crystal, symmetry, functional, result
VRh5, Cmmm, DFT (PBEsol), volume of the conventional unit cell 160.0 Å³; number of atoms in the cell 12
CdHg4ZnSe6, Cm, Stillinger-Weber (force field), volume of the conventional unit cell (24 atoms) 650.6 Å³
AuGa2, Fm-3m, DFT-LDA, volume of the conventional unit cell 219.1 Å³; number of atoms in the cell 12
ScInO₃, No. 156, DFT (PBEsol), volume of the conventional unit cell (Z = 1) 58.19 Å³
Pt₂CoLa₆Br₃, No. 12, r²SCAN+rVV10, volume of the conventional unit cell (Z = 2) 708.2 Å³
ZrHfSr₂O₆, No. 83, MACE-MPA-0+D3(BJ) (machine-learned potential), volume of the conventional unit cell 139.4 Å³; number of formula units Z 1
W₆NbTa, No. 123, LAK, volume of the conventional unit cell 133.8 Å³; number of formula units Z 1
PtCaSi, No. 198, r2SCAN meta-GGA, volume of the conventional unit cell 255.4 Å³; number of atoms in the cell 12
InBaLiP₂, No. 156, DFT (PBE), volume of the conventional unit cell (Z = 1) 126.0 Å³
SnPuTl₂S₄, No. 10, r²SCAN+rVV10, volume of the conventional unit cell (Z = 1) 210.2 Å³
NbSi2P4, R3m, optB86b-vdW, volume of the conventional unit cell (hexagonal axes) 402.1 Å³; number of atoms in the cell 21
CdZn3(CN2)4, C222, r²SCAN+rVV10, volume of the conventional unit cell 436.5 Å³; number of formula units Z 2; volume per atom 13.64 Å³
Hg₂SO₄, No. 13, revPBE+D3, volume of the conventional unit cell (14 atoms) 245.4 Å³; volume per atom 17.53 Å³
Zn₂CdS₃, No. 44, HSE06 hybrid DFT, volume of the conventional unit cell 259.7 Å³; number of atoms in the cell 12
Ni₅Ge₃, No. 15, r2SCAN meta-GGA, volume of the conventional unit cell (Z = 4) 387.6 Å³; volume per atom 12.11 Å³
InGa2Al3As6, P3m1, GFN1-xTB (tight binding), volume of the conventional unit cell 275.3 Å³; number of atoms in the cell 12